First-principles data

With r2SCAN, we obtain for NiPtSn2 (P-3m1) a unit cell volume (Z = 1) of 74.44 Å³ and a volume per atom of 18.61 Å³.
Calculations on GeSiO4 (No. 216) with MACE-MPA-0 (machine-learned potential) yield a unit cell volume of 460.4 Å³ and a number of formula units Z of 4.
With r2SCAN, we obtain for Li2AlF5 (P-3) a unit cell volume of 223.2 Å³ and a number of atoms in the cell of 24.
With r2SCAN, we obtain for Cu2In2SiS6 (No. 9) a unit cell volume of 914.3 Å³, a number of formula units Z of 4 and a volume per atom of 20.78 Å³.
Calculations on rock-salt SnS (No. 225) with rev-vdW-DF2 yield a unit cell volume of 196.3 Å³ and a number of formula units Z of 4.
Calculations on scheelite-type BaWO4 (I41/a) with PET-OMAD-S (machine-learned potential) yield a unit cell volume of 396.9 Å³ and a number of atoms in the cell of 24.
Calculations on Ba2InO3Br (No. 129) with MS1 yield a unit cell volume of 289.3 Å³ and a number of formula units Z of 2.
Calculations on LaIn2BiSe4 (No. 10) with r2SCAN yield a unit cell volume of 244.7 Å³ and a number of atoms in the cell of 8.
With r2SCAN, we obtain for cubic perovskite SrGeO3 a unit cell volume (5 atoms) of 55.00 Å³ and a volume per atom of 11.00 Å³.
Calculations on K8Cu3O8 (C2/m) with r2SCAN yield a unit cell volume of 766.8 Å³ and a number of atoms in the cell of 38.
Calculations on IrAl2 (No. 139) with r2SCAN yield a unit cell volume (Z = 2) of 84.90 Å³ and a volume per atom of 14.15 Å³.
With PBE, we obtain for WC-type NbN (P-6m2) a unit cell volume (Z = 1) of 21.89 Å³ and a volume per atom of 10.94 Å³.
Calculations on La4InGa2 (No. 166) with r2SCAN yield a unit cell volume (hexagonal axes) of 639.7 Å³ and a number of atoms in the cell of 21.
Calculations on Sr3Nb2O8 (R-3m) with r2SCAN yield a unit cell volume (hexagonal axes, 39 atoms) of 611.5 Å³.
Calculations on WTaN2 (P3m1) with HISS+SOC yield a unit cell volume of 48.75 Å³, a number of formula units Z of 1 and a volume per atom of 12.19 Å³.
Calculations on PbSi3 (No. 187) with PBEsol yield a unit cell volume (8 atoms) of 193.0 Å³ and a volume per atom of 24.13 Å³.